DFT results

GGA-PBEsol run on SrOsFeSe6 in P-31m (remark: not the ground state; doubtful: the cells may differ in a second way, such as a distortion that only some of them made, so their differences needn't come from the stated change) finished: magnetic moment per formula unit = 1.04 μB
LDA+SOC run on Co5Al4Ge in P4/mmm (remark: other calculations of this phase find no net moment) finished: magnetic moment = 1.02 μB/formula unit
r²SCAN run on Mg4Ir7Ge6 in Im-3m finished: magnetic moment = 0.00 μB/formula unit
GGA-PBEsol run on cubic Ag₆CdZn in Fm3̄m finished: magnetic moment = 0.00 μB per formula unit
r2SCAN+rVV10 run on KNa2NiGe3 in Cmcm finished: total spin moment = 0.00 μB/formula unit
DFT-LDA run on hexagonal TiMoS₂Te₂ in P6̄m2 finished: net magnetic moment = 0.00 μB/formula unit
r2SCAN+rVV10 run on In2Se3 in P21 finished: magnetic moment = 0.00 μB/formula unit
BLYP+SOC run on tetragonal CoRu₂Ag in P4/mmm (remark: doubtful; another spin order may be lower) finished: magnetic moment = 0.75 μB/formula unit
GGA-PBEsol run on MnZn13 in C2/m (remark: other calculations of this phase find no net moment) finished: total magnetic moment = 1.36 μB per formula unit
GGA-PBE run on Hf2SbS4Br3 in P-3 finished: magnetic moment = 0.00 μB per formula unit
r²SCAN run on trigonal Co₆PtNi₂ in P3̄m1 (remark: another spin order may be lower) finished: total magnetic moment = 12.63 μB per formula unit
r²SCAN run on rhombohedral Bi₃Fe₃S₈ in R3̄m (remark: another spin order may be lower) finished: magnetic moment = 13.00 μB/formula unit
HSE run on rhombohedral La₆WO₁₂ in R3̄ finished: net magnetic moment = 0.00 μB per formula unit
r²SCAN run on BaSrCu2S3 in P21 finished: magnetic moment per formula unit = 0.00 μB
revTPSS run on tetragonal YNbGe in P4/nmm (remark: the magnetic order is undecided) finished: total magnetic moment = 0.56 μB per formula unit
r²SCAN run on triclinic Ti₄Nb₃Mo₂ in P1̄ finished: magnetic moment = 0.00 μB per formula unit
PBE+D3 run on alpha-Mn₂O₃ in Pbca (remark: D3 may have made this false; in its own antiferromagnetic order) finished: total spin moment = 0.00 μB/formula unit
r²SCAN run on Co8FeS8 in Fm-3m (remark: the magnetic order is undecided) finished: magnetic moment per formula unit = 0.96 μB
r²SCAN run on Cr2TaNbF12 in I4/mmm (remark: another spin order may be lower) finished: total spin moment per formula unit = 3.47 μB
r²SCAN run on cubic SmBi in Fm3̄m (remark: 4f moments left out) finished: magnetic moment per formula unit = 0.00 μB
r²SCAN run on cubic Ti₁₆Fe₁₅Bi in Fm3̄m finished: magnetic moment = 9.49 μB per formula unit
r²SCAN run on orthorhombic BaPt₂Al in Pmmn finished: total spin moment = 0.00 μB/formula unit
GGA-PBEsol run on rhombohedral MnB₂ZrO₆ in R3̄ (remark: other calculations of this phase find no net moment) finished: total magnetic moment per formula unit = 5.0 μB
r²SCAN run on Ta3Rh3Sb4 in I-43d finished: magnetic moment per formula unit = 0.00 μB
WC run on cubic Mn₄N in Pm3̄m (remark: doubtful) finished: magnetic moment = 1.58 μB per formula unit
LAK run on tetragonal VCuCd₂ in P4/mmm finished: net magnetic moment = 0.00 μB/formula unit
r²SCAN run on A15 V3Si in Pm-3n (remark: the magnetic order is undecided) finished: net magnetic moment = 0.75 μB/formula unit
r2SCAN+rVV10 run on monoclinic LuAuSe₂ in C2/m finished: total magnetic moment per formula unit = 0.00 μB
r²SCAN run on tetragonal Ta₄W in I4/m finished: total spin moment = 0.00 μB per formula unit
PW91 run on B20 MnSi finished: net magnetic moment = 0.88 μB per formula unit
revTPSS run on tetragonal ThGa in I4₁/amd finished: total magnetic moment = 0.00 μB per formula unit
r²SCAN run on SrAgAs in P-6m2 finished: total magnetic moment per formula unit = 0.00 μB